Zr$_{5}$TiZn$_{3}$ [No. 193] was studied in DFT-r2SCAN, where its energy above the ground-state hull equals 41 meV/atom, its cohesive energy E$_{c}$ equals 4.35 eV/atom, its DOS at E$_{F}$ equals 0.57 per eV per atom, its band-structure Sommerfeld coefficient γ$_{band}$ equals 12.15 mJ/(mol K²) and its density equals 6.60 g cm⁻³.

Within DFT-r2SCAN, Rb2Mo9S11 [R-3c] is found to have an energy above the ground-state hull of 20 meV/atom, a cohesive energy E$_{c}$ of 4.77 eV/atom, a DOS at E$_{F}$ of 0.46 per eV per atom, a band-structure Sommerfeld coefficient γ$_{band}$ of 23.8 mJ/(mol K²) and a density of 4.98 g cm⁻³.

W$_{3}$Si$_{4}$ [No. 139] was studied in DFT-r2SCAN, where its energy above the ground-state hull equals 0.0 meV/atom, its cohesive energy E$_{c}$ equals 6.35 eV/atom, its DOS at E$_{F}$ equals 0.15 per eV per atom, its band-structure Sommerfeld coefficient γ$_{band}$ equals 2.45 mJ/(mol K²), its density equals 11.46 g cm⁻³ and its formation energy with SOC equals -0.250 eV/atom.

BaAu$_{2}$GaSn [No. 129] was studied in DFT-r2SCAN, where its energy above the ground-state hull equals 0.0 meV/atom, its cohesive energy E$_{c}$ equals 3.63 eV/atom, its DOS at E$_{F}$ equals 0.54 per eV per atom, its band-structure Sommerfeld coefficient γ$_{band}$ equals 6.35 mJ/(mol K²), its density equals 9.75 g cm⁻³ and its formation energy with SOC equals -0.644 eV/atom.

Within DFT-r2SCAN, CaY2Cu2AgIn3 [Amm2] is found to have an energy above the ground-state hull of 50 meV/atom, a cohesive energy E$_{c}$ of 3.57 eV/atom, a DOS at E$_{F}$ of 0.54 per eV per atom, a band-structure Sommerfeld coefficient γ$_{band}$ of 11.52 mJ/(mol K²) and a density of 6.68 g cm⁻³.

SrMg2ZnGe [I4mm] was studied in DFT-r2SCAN, where its energy above the ground-state hull equals 30 meV/atom, its cohesive energy E$_{c}$ equals 2.52 eV/atom, its DOS at E$_{F}$ equals 0.30 per eV per atom, its band-structure Sommerfeld coefficient γ$_{band}$ equals 3.60 mJ/(mol K²) and its density equals 3.89 g cm⁻³.

Gd$_{5}$Pb$_{3}$ [No. 193] was studied in DFT-r2SCAN, where its energy above the ground-state hull equals 0.0 meV/atom, its cohesive energy E$_{c}$ equals 4.27 eV/atom, its DOS at E$_{F}$ equals 0.30 per eV per atom, its band-structure Sommerfeld coefficient γ$_{band}$ equals 5.76 mJ/(mol K²), its density equals 9.56 g cm⁻³ and its formation energy with SOC equals -0.723 eV/atom.

La$_{2}$GdMg$_{3}$Rh$_{2}$Pt [No. 38] was studied in DFT-r2SCAN, where its energy above the ground-state hull equals 4 meV/atom, its cohesive energy E$_{c}$ equals 4.46 eV/atom, its DOS at E$_{F}$ equals 0.56 per eV per atom, its band-structure Sommerfeld coefficient γ$_{band}$ equals 11.79 mJ/(mol K²), its density equals 7.54 g cm⁻³ and its formation energy with SOC equals -0.725 eV/atom.

Y$_{3}$MgAgAu$_{2}$In$_{2}$ [No. 38] was studied in DFT-r2SCAN, where its energy above the ground-state hull equals 0.0 meV/atom, its cohesive energy E$_{c}$ equals 3.90 eV/atom, its DOS at E$_{F}$ equals 0.49 per eV per atom, its band-structure Sommerfeld coefficient γ$_{band}$ equals 10.44 mJ/(mol K²), its density equals 8.27 g cm⁻³ and its formation energy with SOC equals -0.745 eV/atom.

Fr$_{8}$AmO$_{6}$ [No. 148] was studied in r2SCAN+rVV10, where its energy above the ground-state hull equals 40 meV/atom, its DOS at E$_{F}$ equals 0.09 per eV per atom, its band-structure Sommerfeld coefficient γ$_{band}$ equals 3.3 mJ/(mol K²) and its density equals 7.89 g cm⁻³.

Sn$_{3}$Bi$_{8}$ [No. 2] was studied in r2SCAN+rVV10, where its energy above the ground-state hull equals 95 meV/atom, its cohesive energy E$_{c}$ equals 2.70 eV/atom, its DOS at E$_{F}$ equals 0.46 per eV per atom, its band-structure Sommerfeld coefficient γ$_{band}$ equals 11.9 mJ/(mol K²), its density equals 9.68 g cm⁻³ and its formation energy with SOC equals 0.096 eV/atom.

La$_{2}$Ir$_{2}$AsPO$_{2}$ [No. 99] was studied in DFT-r2SCAN, where its energy above the ground-state hull equals 0.0 meV/atom, its cohesive energy E$_{c}$ equals 6.38 eV/atom, its DOS at E$_{F}$ equals 0.28 per eV per atom, its band-structure Sommerfeld coefficient γ$_{band}$ equals 5.20 mJ/(mol K²), its density equals 9.34 g cm⁻³ and its formation energy with SOC equals -2.110 eV/atom.